r²SCAN+U run on CuMoF6 in P-1 finished: enthalpy of formation = -2.4 eV per atom
PET-OMat-S (machine-learned potential) run on IrPtCo6Ni2 in Pm finished: enthalpy of formation = 0.1 eV per atom
PBEsol run on MgTi2C in R-3m finished: enthalpy of formation = -0.5 eV per atom
r²SCAN+rVV10 run on C24H24CoN6O4 in P-1 finished: enthalpy of formation = -0.2 eV per atom
r2SCAN run on Y4HfN5 in I4 finished: enthalpy of formation = -2.0 eV per atom
PBEsol run on AlGaIn6N6Sb2 in Cm finished: enthalpy of formation = 0.0 eV per atom
HSE06 run on LaPdIn2Si in I4mm (remark: doubtful: it includes the strain energy of another functional's geometry) finished: enthalpy of formation = -0.8 eV per atom
r2SCAN run on Ni2AuSn4 in R-3m finished: enthalpy of formation = -0.2 eV per atom
r²SCAN+U run on K2Na4Fe2O5 in P42/mnm finished: enthalpy of formation = -1.5 eV per atom
r2SCAN run on Ru2AlSi in P4/mmm finished: enthalpy of formation = -0.8 eV per atom
r²SCAN+rVV10 run on PbGaIBr4 in C2/m finished: enthalpy of formation = -0.8 eV per atom
r²SCAN+rVV10 run on Y2MoO7 in P21212 finished: enthalpy of formation = -2.9 eV per atom
MACE-MPA-0 (machine-learned potential) run on GeSiO4 in Cmmm finished: enthalpy of formation = -2.3 eV per atom
r²SCAN+rVV10, corrected for spin-orbit coupling run on trirutile cobalt antimonate finished: enthalpy of formation = -1.6 eV per atom
r²SCAN+rVV10 run on α-RbN3 in I4/mcm finished: enthalpy of formation = -0.2 eV per atom; vs experimental value: formation enthalpy = -0.29 kJ/mol
r2SCAN run on ScFe4Zn in F-43m finished: enthalpy of formation = 0.0 eV per atom